[HSE06+D3] In2BiAs (space group I-42d): total magnetic moment per atom = 0.00 μB per atom
[r²SCAN] Ba2Au4In3Sn (space group P-4m2): average partial charge on barium by Bader partitioning = 1.33 e, average partial charge on gold by Bader partitioning = -1.03 e, average partial charge on indium by Bader partitioning = 0.41 e, average partial charge on tin by Bader partitioning = 0.22 e
[r²SCAN] Sc4RhPdCu2 (space group R-3m): number of electrons in occupied 3d states per Sc atom = 1.9, occupied Sc 3d band center relative to the Fermi level = -2.20 eV, number of electrons in occupied 4d states per Rh atom = 8.4, occupied Rh 4d band center relative to the Fermi level = -2.82 eV, number of electrons in occupied 4d states per Pd atom = 9.3, occupied Pd 4d band center relative to the Fermi level = -3.74 eV
[r²SCAN] CsAg2CeF8 (space group I422): Curie transition temperature = 16 K, mean-field ordering temperature = 19 K, Curie–Weiss temperature = 19 K, spin-wave bandwidth = 28 meV
[r²SCAN+rVV10] C14H10ClNO2 (space group P-1): n-type DOS effective mass = 6.4 m_e, effective DOS Nc (T = 300 K) = 4e+20 per cm³, splitting between the lowest and second-lowest conduction bands = 0.04 eV, effective mass of holes = 11 m_e, hole DOS effective mass = 9.6 m_e, NV (300 K) = 7.5e+20 per cm³
[r²SCAN+rVV10] SrIn2P2 (space group P63/mmc): total magnetic moment per atom = 0.00 μB per atom
[r²SCAN] Ca(SCN)2 (calcium thiocyanate) (space group C2/c): pressure derivative of the highest mode frequency = 7.4 cm-1/GPa, mode Grüneisen parameter γ of the highest optical phonon = 0.11, min. Grüneisen γ (modes ≥ 50 cm-1) = -0.14, incompressibility = 30 GPa
[r²SCAN] BeTe (space group F-43m), neutral Be vacancy, Be-rich: E_f (unrelaxed) = 2.59 eV, change in total magnetic moment = 0.0 Bohr magnetons
[r²SCAN+rVV10] C14H8N6S2 (space group P-1): ΔE(VB1–VB2) = 0.08 eV
[HSE06 with spin–orbit coupling] InAs0.625P0.375/In0.875Ga0.125As on GaSb(110): barrier height for electrons going from InAs0.625P0.375 to In0.875Ga0.125As = -0.149 eV, barrier height for holes going from InAs0.625P0.375 to In0.875Ga0.125As = -0.130 eV, calculated Eg(InAs0.625P0.375) = 0.456 eV, calculated Eg(In0.875Ga0.125As) = 0.177 eV
[r²SCAN] Th (thorium) (space group Im-3m): ε1 at 633 nm = -20, imaginary permittivity ε″ at 633 nm = 26
[r²SCAN] CaSi on GaAs(001): interface energy E_int = -0.49 J/m2